{"compound": "Mg3MnRh3", "space_group": "R-3m", "method": "DFT-r2SCAN", "E_hull [meV/atom]": 51, "energy of cohesion [eV per atom]": 3.93, "total density of states (TDOS) at E_F [per eV per atom]": 0.41, "unenhanced Sommerfeld coefficient γ [mJ/(mol K²)]": 6.72, "D_calc [g/cm^3]": 6.32}
{"compound": "yttrium zirconium nitride (YZrN₂)", "space_group": "R-3m, #166", "method": "DFT-r2SCAN", "E_hull [meV/atom]": 0.0, "energy of cohesion [eV per atom]": 6.82, "total density of states (TDOS) at E_F [per eV per atom]": 0.23, "unenhanced Sommerfeld coefficient γ [mJ/(mol K²)]": 2.20, "D_calc [g/cm^3]": 6.57}
{"compound": "SSb₂Sc₃", "space_group": "P-3m1, #164", "method": "DFT-r2SCAN", "E_hull [meV/atom]": 63, "energy of cohesion [eV per atom]": 4.75, "total density of states (TDOS) at E_F [per eV per atom]": 0.32, "unenhanced Sommerfeld coefficient γ [mJ/(mol K²)]": 4.50, "D_calc [g/cm^3]": 5.01, "E_form (SOC) [eV per atom]": -1.399}
{"compound": "hafnium nitride (Hf₃N₄)", "space_group": "C2/m, #12", "method": "DFT-PBEsol", "lowest q = 0 optical phonon frequency ν_opt (minus sign if imaginary) [cm⁻¹]": 92.65, "average linear thermal expansion coefficient at 300 K [×10⁻⁶ K⁻¹]": 5.824, "thermodynamic Grüneisen parameter γ_th at 300 K": 1.527, "C_p at 300 K [J/(mol K)]": 132.86, "S_298.15 [J/(mol K)]": 142.03}